Simulation summary

Within r2SCAN+U, CaCo(PO4)2 (No. 12) is found to have a quadrupole coupling size (Co) of 143 MHz, a highest NQR line (Co) of 30.4 MHz, a field gradient Vzz (P) of 1.27 ×10²¹ V/m² and a field gradient's asymmetry (P) of 0.08.
Within r²SCAN, ScRuGa5 (No. 123) is found to have a quadrupole coupling size (Ru) of 10.7 MHz and a highest NQR line (Ru) of 3.21 MHz.
Within r2SCAN+rVV10, Ge2As2Se5 (No. 164) is found to have a quadrupole coupling size (As) of 11.8 MHz and a highest NQR line (As) of 5.90 MHz.
CsCu3Zn2V2O10Cl (C2) was studied in r2SCAN+U, where its quadrupole coupling size (Zn) equals 19.3 MHz, its highest NQR line (Zn) equals 5.79 MHz, its field gradient Vzz (V) equals 2.07 ×10²¹ V/m², its field gradient's asymmetry (V) equals 0.11, its quadrupole coupling size (V) equals 2.61 MHz and its highest NQR line (V) equals 0.558 MHz.
BaLaNpO6 (No. 163) was studied in r²SCAN, where its quadrupole coupling size (O) equals 1.76 MHz and its highest NQR line (O) equals 0.518 MHz.
Sc2NiPt2Cu (No. 72) was studied in r²SCAN, where its quadrupole coupling size (Ni) equals 2.97 MHz, its highest NQR line (Ni) equals 1.57 MHz, its field gradient Vzz (Cu) equals -0.53 ×10²¹ V/m², its field gradient's asymmetry (Cu) equals 0.88, its quadrupole coupling size (Cu) equals 2.81 MHz and its highest NQR line (Cu) equals 1.58 MHz.
Within r²SCAN, Zr5TaGe4 (No. 83) is found to have a quadrupole coupling size (Ge) of 34.3 MHz and a highest NQR line (Ge) of 5.68 MHz.
vanadinite (Pb5V3O12Cl) was studied in r²SCAN, where its quadrupole coupling size (Cl) equals 0.209 MHz and its highest NQR line (Cl) equals 0.104 MHz.
MgNi3Ga2 (No. 191) was studied in r²SCAN, where its quadrupole coupling size (Ni) equals 8.56 MHz, its highest NQR line (Ni) equals 4.82 MHz, its field gradient Vzz (Ga) equals -11.0 ×10²¹ V/m², its field gradient's asymmetry (Ga) equals 0.00, its quadrupole coupling size (Ga) equals 45.4 MHz and its highest NQR line (Ga) equals 22.7 MHz.
C14H15BrN2O (No. 2) was studied in r2SCAN+rVV10, where its quadrupole coupling size (Br) equals 590 MHz and its highest NQR line (Br) equals 295 MHz.
Within r2SCAN+rVV10, CsNaAgBr3 (P21/m) is found to have a quadrupole coupling size (Na) of 0.573 MHz, a highest NQR line (Na) of 0.328 MHz, a field gradient Vzz (Ag) of -2.45 ×10²¹ V/m² and a field gradient's asymmetry (Ag) of 0.23.
Within r²SCAN, Sc2MgRh (Immm) is found to have a quadrupole coupling size (Mg) of 5.47 MHz, a highest NQR line (Mg) of 1.55 MHz, a field gradient Vzz (Rh) of -19.7 ×10²¹ V/m² and a field gradient's asymmetry (Rh) of 0.26.
Within r²SCAN, CaIr12B6 (No. 166) is found to have a quadrupole coupling size (B) of 0.578 MHz and a highest NQR line (B) of 0.322 MHz.
La2SF4 (No. 166) was studied in r²SCAN, where its quadrupole coupling size (S) equals 2.13 MHz and its highest NQR line (S) equals 1.06 MHz.
Within r²SCAN, U3Ni3Sb4 (I-43d) is found to have a quadrupole coupling size (Sb) of 179 MHz and a highest NQR line (Sb) of 53.6 MHz.
Within r2SCAN+U+rVV10, Cs4MnSb2Br12 (No. 166) is found to have a quadrupole coupling size (Sb) of 74.9 MHz and a highest NQR line (Sb) of 22.5 MHz.
Within r²SCAN, SrPdInGa (No. 160) is found to have a quadrupole coupling size (Pd) of 123 MHz, a highest NQR line (Pd) of 36.8 MHz, a field gradient Vzz (In) of 2.60 ×10²¹ V/m², a field gradient's asymmetry (In) of 0.00, a quadrupole coupling size (In) of 48.6 MHz and a highest NQR line (In) of 8.09 MHz.
Within r²SCAN, NaPd2S3 (No. 164) is found to have a quadrupole coupling size (S) of 7.90 MHz and a highest NQR line (S) of 4.22 MHz.
Within r²SCAN, VRh6Pd (No. 123) is found to have a quadrupole coupling size (Pd) of 17.4 MHz and a highest NQR line (Pd) of 5.21 MHz.
Within r²SCAN, BaBiO3 (Imma) is found to have a quadrupole coupling size (Bi) of 16.5 MHz and a highest NQR line (Bi) of 2.75 MHz.
SrGaAlTe4 (No. 125) was studied in r2SCAN+rVV10, where its quadrupole coupling size (Ga) equals 2.10 MHz, its highest NQR line (Ga) equals 1.05 MHz, its field gradient Vzz (Al) equals -0.26 ×10²¹ V/m², its field gradient's asymmetry (Al) equals 0.00, its quadrupole coupling size (Al) equals 0.935 MHz and its highest NQR line (Al) equals 0.281 MHz.
Ba2MgZn3Si4 (No. 115) was studied in r²SCAN, where its quadrupole coupling size (Mg) equals 3.73 MHz and its highest NQR line (Mg) equals 1.12 MHz.
BiAuS2 (No. 13) was studied in r2SCAN+rVV10, where its quadrupole coupling size (S) equals 8.00 MHz and its highest NQR line (S) equals 4.33 MHz.
KNaTeCl6 (No. 149) was studied in r2SCAN+rVV10, where its quadrupole coupling size (Na) equals 0.602 MHz, its highest NQR line (Na) equals 0.301 MHz, its field gradient Vzz (Te) equals 0.086 ×10²¹ V/m², its field gradient's asymmetry (Te) equals 0.00, its field gradient Vzz (Cl) equals 16.9 ×10²¹ V/m² and its field gradient's asymmetry (Cl) equals 0.13.
Tl2TcI4Br2 (No. 12) was studied in r2SCAN+rVV10, where its quadrupole coupling size (Br) equals 216 MHz and its highest NQR line (Br) equals 108 MHz.
Sr2BiBr (No. 166) was studied in r2SCAN+rVV10, where its quadrupole coupling size (Bi) equals 183 MHz, its highest NQR line (Bi) equals 30.5 MHz, its field gradient Vzz (Br) equals -7.38 ×10²¹ V/m², its field gradient's asymmetry (Br) equals 0.00, its quadrupole coupling size (Br) equals 55.1 MHz and its highest NQR line (Br) equals 27.6 MHz.
Within r2SCAN+rVV10, MnCrTe3 (No. 148) is found to have a quadrupole coupling size (Cr) of 1.36 MHz, a highest NQR line (Cr) of 0.679 MHz, a field gradient Vzz (Te) of -14.8 ×10²¹ V/m² and a field gradient's asymmetry (Te) of 0.07.
Within r²SCAN, TiV4Cr (No. 11) is found to have a quadrupole coupling size (Cr) of 4.02 MHz and a highest NQR line (Cr) of 2.01 MHz.
BaLaZn4 (No. 44) was studied in r²SCAN, where its quadrupole coupling size (La) equals 32.9 MHz and its highest NQR line (La) equals 6.58 MHz.
Within r2SCAN+rVV10, C14H16N2S2 (No. 14) is found to have a quadrupole coupling size (S) of 26.7 MHz and a highest NQR line (S) of 13.7 MHz.
Within r²SCAN, CaSbF6 (No. 148) is found to have a quadrupole coupling size (Sb) of 9.12 MHz, a highest NQR line (Sb) of 2.74 MHz, a field gradient Vzz (F) of 11.7 ×10²¹ V/m² and a field gradient's asymmetry (F) of 0.07.
K2Ga2As2O7 (No. 44) was studied in r²SCAN, where its quadrupole coupling size (As) equals 185 MHz and its highest NQR line (As) equals 92.8 MHz.